Computed values

At the r2SCAN level, Nb5N6 [Cmmm] shows an elastic shear modulus of 126 GPa and a Young's modulus of 331 GPa.

According to r2SCAN+rVV10, I-42d AgGaSe2(101) on Fm-3m GeTe(110) has an interface separation energy of 0.39 J m-2, a smallest cross-interface atomic separation of 2.58 Å and an interface dipole Δ of 0.17 eV.

According to r2SCAN, BaRuPF [P4/nmm, No. 129] has an elastic stiffness C11 of 164 GPa, an elastic stiffness C12 of 72.8 GPa, an elastic stiffness C13 of 56.7 GPa, an elastic stiffness C33 of 116 GPa, an elastic stiffness C44 of 37.3 GPa and an elastic stiffness C66 of 74.8 GPa.

According to HSE06+D3, C₂H₄N₂O₂ [P2₁/c, No. 14] has a computed band gap of 4.95 eV.

According to r2SCAN with HSE06 band edges, fluorine on the oxygen site in NaBS₂O₈ [P2/c, No. 13] (4g site at (0.16, 0.15, 0.99), under growth conditions most favorable to the defect) has a formation energy for EF in the middle of the band gap of 1.55 eV.

At the SCAN+rVV10 level, intermetallic Rh₃Sn [Pm-3m, No. 221] shows a volume of 14.9 Å3/atom.

According to r2SCAN, La2IrPdAs2O2 [P-4m2] has a ⟨q_Bader⟩(La) of 2.01 e, a ⟨q_Bader⟩(Ir) of -0.54 e, a ⟨q_Bader⟩(Pd) of -0.22 e, a ⟨q_Bader⟩(As) of -0.27 e and a ⟨q_Bader⟩(O) of -1.36 e.

At the r2SCAN level, Sr₂BN₂I [P2₁/m, No. 11] (at a temperature of 600 K) shows an intragranular κ_lat along the a axis (grain size 100 nm) of 0.63 W/(m K) and a c-axis κph within one 100 nm crystallite of 0.54 W/(m K).

According to r2SCAN, Na₂ZrGe₂O₇ [P-1, No. 2] has a clamped-ion dielectric permittivity ε(∞) of 3.15, an ionic dielectric constant of 8.58, an index of refraction of 1.78, a double refraction of 0.073, a below-gap reflectance of 0.078 and an electronic polarizability volume of 16.1 Å³ per formula unit.

At the r2SCAN level, Sc₂Ni₂₁B₆ (scandium nickel boride) [Fm-3m, No. 225] shows an unscreened Drude plasma energy of 2.90 eV, a lowest plasmon energy of 9.71 eV, a −ε1/ε2 at 633 nm of 0.16, a solar absorptance at zero transmittance of 39 %, a VLT (10 nm film) of 26 % and a mean imaginary dielectric constant ε₂ due to interband transitions at wavelengths of 800 to 2500 nm of 54.

At the r2SCAN+rVV10 with HSE06 band edges level, a missing magnesium atom in ordered Mg₀.₂₅Cd₀.₂₅Zn₀.₅Te [I-42m, No. 121] (in the growth environment that most promotes this defect) (remark: further charges may be stable) shows a formation energy for EF in the middle of the band gap of 0.84 eV.

According to r2SCAN+rVV10, Rb₃Tl₃As₂ (rubidium thallium arsenide) [Cmcm, No. 63] has an absorption cross section per particle volume (C_abs/V) for a small sphere immersed in water, 400 to 700 nm of 12 μm²/μm³ and an absorption cross section per particle volume (C_abs/V) for a small sphere immersed in water, 700 to 1350 nm of 4.5 μm²/μm³.